[r2SCAN with HSE06 band edges] thortveitite-type Lu2Si2O7, V_Si defect: (+3/+2) charge transition level above the VBM = 1.27 eV, (+3/+2) charge transition level below the CBM = 5.26 eV, (+2/+1) charge transition level above the VBM = 1.31 eV, (+2/+1) charge transition level below the CBM = 5.23 eV, (+1/0) charge transition level above the VBM = 2.31 eV, (+1/0) charge transition level below the CBM = 4.23 eV
[HSE06] Ca2 P1 Sn1 (Cmcm, No. 63): calculated Eg^SOC = 0.00 eV
[r2SCAN+rVV10] Ca5 Ge1 Se6 (C2/m, No. 12): VB1–VB2 splitting = 0.28 eV
[r2SCAN+rVV10] Ca1 La3 Te6 Y2 (C2/m, No. 12): 5p orbital population per Te atom (occupied states) = 4.6, band center ε_5p − EF of occupied Te states = -4.19 eV
[HSE06] P1 Ru1 S1 (P2_1/c, No. 14), V_P defect (remark: further charges may be stable): (+1/0) charge transition level above the VBM = 0.36 eV, (+1/0) charge transition level below the CBM = 0.87 eV, (0/-1) charge transition level above the VBM = 0.71 eV, (0/-1) charge transition level below the CBM = 0.53 eV
[HSE06] Cu2 S4 Ta1 (P-42m, No. 111): calculated Eg = 0.00 eV
[HSE06] Cs1 Te2 U1 (P6_3/mmc, No. 194): calculated Eg = 1.17 eV
[r²SCAN] C1 Hf1 Sb1 Zr1 (P-6m2, No. 187): plasma energy = 4.77 eV, √⟨v_F²⟩ = 5.84 ×10⁵ m/s, electrical resistivity times electron MFP = 13.1 ×10⁻¹⁶ Ω m², smallest principal plasma frequency = 3.44 eV, maximum plasma energy ħω_p = 5.31 eV, product of bulk resistivity and mean free path (ρ0λ) along the optimal axis = 10.6 ×10⁻¹⁶ Ω m²
[r2SCAN+rVV10 with HSE06 band edges] BaGaAlTe4 (P4/nbm), Si on Ga's site, in the growth that favours it most: E_f(q = +1, EF = E_VBM) = -0.69 eV, E_f(q = 0, EF = E_VBM) = 0.85 eV, E_f(q = -1, EF = E_VBM) = 2.69 eV
[r2SCAN+U] Hf1 In2 Mn1 O6 (R3, No. 146): magnitude of CQ(Hf) = 909 MHz, highest zero-field quadrupole resonance frequency of the Hf nuclei = 195 MHz
[r²SCAN] F1 O10 Si3 Y3 (P2_1/c, No. 14): stiffness coefficient c46 = -16.1 GPa
[PET-OMat-S (machine-learned potential)] TiV5Sn2 (P-4m2): polycrystalline shear modulus in the Voigt-Reuss-Hill approximation = 26.78 GPa, aggregate Young's modulus Y (VRH) = 75.22 GPa, elastic constant C11 = 179.8 GPa, elastic constant C12 = 88.37 GPa, elastic constant C13 = 112.9 GPa, elastic constant C33 = 200.1 GPa
[HSE06 + SOC] CaNbO2N (Pmc21), electrons: thermoelectric power (TEP) at 600 K with doping of 1e+18 per cubic centimetre = -719 μV K⁻¹, thermoelectric power (TEP) at 600 K with doping of 1e+19 per cubic centimetre = -521 μV K⁻¹, thermoelectric power (TEP) at 600 K with doping of 1e+20 per cubic centimetre = -327 μV K⁻¹, thermoelectric power (TEP) at 600 K with doping of 1e+21 per cubic centimetre = -147 μV K⁻¹
[HSE06] Ba1 Mn1 P2 Rh1 (I-4m2, No. 119): calculated Eg = 0.00 eV
[r²SCAN] Ta4FeRh (P4/mcc): calculated Eg^SOC = 0.00 eV
[r2SCAN with HSE06 band edges] Bi14 Mo5 O36 (C2, No. 5), V_O defect, site 4c at 0.12 0.78 0.02, in the growth that favours it most (remark: further charges may be stable): E_f(q = +2, EF = E_VBM) = -3.62 eV, E_f(q = +1, EF = E_VBM) = -1.01 eV, E_f(q = 0, EF = E_VBM) = 2.14 eV
[r²SCAN] Pd1 Pt2 V1 (I4/mmm, No. 139): max. atomic-sphere spin moment ms = 1.39 Bohr magnetons
[r²SCAN] Eu1 In1 Pt1 (Pnma, No. 62): absolute local spin moment on Eu including SOC = 6.70 Bohr magnetons
[r2SCAN+rVV10 shifted to the HSE06 gap] Ba1 Br9 Cs3 Pb2 (P-3m1, No. 164): ordinary index no at 589 nm (E ⊥ c) = 1.93, refractive index nc at 589 nm = 1.94
[r²SCAN] Be1 Mo1 O4 (P3_121, No. 152): magnetization M = 0.00 μ_B/atom
[HSE06 + SOC] Al1 As1 Ga2 Te3 (Cm, No. 8), electrons: (S²σ/τ)_max at room temperature subject to abs(S) ≥ 100 μV/K = 9.7 ×10¹⁰ W/(m K² s)
[HSE06] NiSeO4·H2O (C2/c, No. 15): calculated Eg^dir = 5.08 eV
[HSE06] Sr2Ca2Mn3FeO12 (Pm): max. abs. magnetic moment per Fe atom (within atomic spheres) = 3.46 Bohr magnetons, max. abs. magnetic moment per Mn atom (within atomic spheres) = 2.68 Bohr magnetons
[PET-OMat-S (machine-learned potential)] Sr2AlNbO6 (Fm-3m), +1.5% biaxial strain in the (111) plane: cell volume per atom = 12.5 Å³/atom
[r2SCAN+U shifted to the HSE06 gap] KCeCr2O8 (P-3m1): ordinary index no at 589 nm (E ⊥ c) = 1.90, refractive index nc at 589 nm = 1.98
[r2SCAN with HSE06 band edges] CaV2O6 (C2/m), F on O's site, site 4i at 0.09 0 0.73 (remark: further charges may be stable): zero-phonon line (ZPL) for hole capture at q = 0 = 2.63 eV, dFC (hole capture, initial charge state 0) = 0.78 eV, mean phonon energy of the q → q + 1 hole-capture transition with q = 0 = 89 meV, lower-bound Huang-Rhys factor for capture of a hole by the defect with charge 0 = 8.8, crossing-point barrier for nonradiative multiphonon hole capture by the center in charge state 0 = 1.10 eV, luminescence band maximum for radiative capture of a hole by the defect with charge 0 = 1.85 eV
[r2SCAN+rVV10] Ba3Bi2Te2S4 (R-3m): electron DOS mass mde = 0.38 mₑ, conduction band effective density of states Nc at room temperature = 5.9e+18 cm⁻³, energy separation to the next conduction band = 0.22 eV, effective mass of holes = 1.2 mₑ, hole density-of-states effective mass = 1.2 mₑ, effective DOS Nv (T = 300 K) = 3.4e+19 cm⁻³
[r2SCAN+U] Ba4Bi3FeO12 (Im-3m): incompressibility = 129 GPa
[r2SCAN+U] F11 Fe6 O1 (Cm, No. 8): formation enthalpy = -2.44 eV/atom
[r²SCAN] La4 O13 Si3 Sr1 (P6_3, No. 173): 5d orbital population per La atom (occupied states) = 1.1, centroid of the occupied La 5d PDOS (E_VBM = 0) = -2.46 eV, 4f orbital population per La atom (occupied states) = 0.2, centroid of the occupied La 4f PDOS (E_VBM = 0) = -1.50 eV, 3p orbital population per Si atom (occupied states) = 0.9, centroid of the occupied Si 3p PDOS (E_VBM = 0) = -3.78 eV
[r²SCAN] In2 La1 Ni1 Rh1 (P4/nmm, No. 129): La 5d contribution to N(EF) in states per eV per La atom = 0.85, La 4f contribution to N(EF) in states per eV per La atom = 0.072, Ni 3d contribution to N(EF) in states per eV per Ni atom = 0.54, Rh 4d contribution to N(EF) in states per eV per Rh atom = 0.31, In 5s contribution to N(EF) in states per eV per In atom = 0.037, In 5p contribution to N(EF) in states per eV per In atom = 0.46
[HSE06 + SOC] Al1 Cu2 Ga1 O4 (P-3m1, No. 164), holes: thermoelectric power (TEP) at room temperature with doping of 1e+18 per cubic centimetre = 830 μV K⁻¹, thermoelectric power (TEP) at room temperature with doping of 1e+19 per cubic centimetre = 631 μV K⁻¹, thermoelectric power (TEP) at room temperature with doping of 1e+20 per cubic centimetre = 432 μV K⁻¹, thermoelectric power (TEP) at room temperature with doping of 1e+21 per cubic centimetre = 231 μV K⁻¹